| Formula | Space group | Theory | Result |
|---|---|---|---|
| Ga2O3 | Pnma | DFT (r2SCAN) | unit cell volume 231.4 Å³; number of formula units Z 4; volume per atom 11.57 Å³ |
| Fe4Mo3O14 | P42/mnm, tetragonal | r2SCAN+U | unit cell volume (42 atoms) 466.2 Å³; volume per atom 11.10 Å³ |
| TiTaRhPt | I-4m2, tetragonal | DFT (r2SCAN) | unit cell volume 124.1 Å³; number of atoms in the cell 8; volume per atom 15.51 Å³ |
| Al2Si2O7 | C2/m, monoclinic | DFT (r2SCAN) | unit cell volume 215.1 Å³; number of atoms in the cell 22; volume per atom 9.776 Å³ |
| CuBiH4 | Cmmm | r2SCAN+D3(BJ)-ATM | unit cell volume 133.3 Å³; number of formula units Z 2 |
| Ta2MnIn | P4/mmm, tetragonal | AM05 | unit cell volume (Z = 1) 66.68 Å³ |
| Ba5B4O10F2 | C2/c, monoclinic | DFT (r2SCAN) | unit cell volume 1264 Å³; number of atoms in the cell 84 |
| Pt2GeSi | P4/mmm, tetragonal | DFT (r2SCAN) | unit cell volume 62.35 Å³; number of formula units Z 1; volume per atom 15.59 Å³ |